First-principles data

r2SCAN+rVV10 run on Ba6RhF (space group C2/m) finished: total spin moment per formula unit = 0.87 μB
r2SCAN+U run on Sc2NiO5 (space group Pbcn) finished: total spin moment per formula unit = 0.00 μB
r2SCAN run on NpCa2SrN4 (space group Imma) finished: total spin moment per formula unit = 0.00 μB
r2SCAN run on Ti3CrCo2 (space group P4/mmm) finished: total spin moment per formula unit = 0.16 μB
r2SCAN run on Ba2Ru2ZnSb4 (space group P-421m) finished: total spin moment per formula unit = 0.00 μB
r2SCAN+rVV10 run on Ni2GeTe5 (space group R3m) finished: total spin moment per formula unit = 0.00 μB
r2SCAN+rVV10 run on Ni3Rb2S4 (space group Fmmm) finished: total spin moment per formula unit = 0.00 μB
r2SCAN run on elpasolite GaKRb2F6 (space group Fm-3m) finished: total spin moment per formula unit = 0.00 μB
r2SCAN run on Ag3ThO4 (space group Pm-3n) finished: total spin moment per formula unit = 0.00 μB
PBE run on VSnSeTe3 (space group P3m1) (remark: another spin order may be lower) finished: total spin moment per formula unit = 1.00 μB
r2SCAN run on HfScSi2 (space group Amm2) finished: total spin moment per formula unit = 0.00 μB
r2SCAN run on PuPaMg2O8 (space group Cmmm) finished: total spin moment per formula unit = 0.00 μB
PBE run on InFe2Lu2 (space group P4/mbm) (remark: another spin order may be lower) finished: total spin moment per formula unit = 3.15 μB
r2SCAN run on CoV5Zr3 (space group Imma) (remark: the magnetic order is undecided) finished: total spin moment per formula unit = 1.34 μB
PBE run on α-TeO2 (space group P41212) finished: total spin moment per formula unit = 0.00 μB
r2SCAN run on Pt2Os6Ta5Sc5 (space group P4mm) finished: total spin moment per formula unit = 0.00 μB
r2SCAN+rVV10 run on Zn2Ni3Ca (space group P6/mmm) finished: total spin moment per formula unit = 0.00 μB
PBEsol+U run on La2CrMoO8 (space group C2) (remark: another spin order may be lower) finished: total spin moment per formula unit = 2.00 μB
r2SCAN run on Cr4Hf2Si5 (space group Ibam) finished: total spin moment per formula unit = 0.00 μB
PBEsol run on Co5Fe3 (space group P3m1) (remark: another spin order may be lower) finished: total spin moment per formula unit = 8.69 μB
M08-SO run on LiRuCl6 (space group P-1) finished: total spin moment per formula unit = 0.00 μB
HSEsol run on chalcopyrite BeSiSb2 finished: total spin moment per formula unit = 0.00 μB
r2SCAN+U run on MoAlSr2O6 (space group I4/mmm) finished: total spin moment per formula unit = 0.00 μB
r2SCAN+U run on CaFeO2 (space group R-3m) (remark: the magnetic order is undecided) finished: total spin moment per formula unit = 0.00 μB
r2SCAN run on Ga2ZnS4 (space group P-1) finished: total spin moment per formula unit = 0.00 μB
r2SCAN+rVV10 run on Np2PaCs3Se6 (space group C2/m) finished: total spin moment per formula unit = 0.00 μB
vdW-DF run on HfZr2TiMo2O12 (space group P1) (remark: another spin order may be lower) finished: total spin moment per formula unit = 4.00 μB
r2SCAN run on NbTiVO6 (space group Cm) finished: total spin moment per formula unit = 2.00 μB
r2SCAN run on Lu3CuO5 (space group R3m) finished: total spin moment per formula unit = 0.00 μB
r2SCAN+D4 run on Nb2Zr (space group P63/mmc) finished: total spin moment per formula unit = 0.00 μB
r2SCAN+rVV10 run on InCaPTe (space group P63mc) finished: total spin moment per formula unit = 0.00 μB
r2SCAN run on NiPtCo2 (space group I4/mmm) (remark: another spin order may be lower) finished: total spin moment per formula unit = 5.03 μB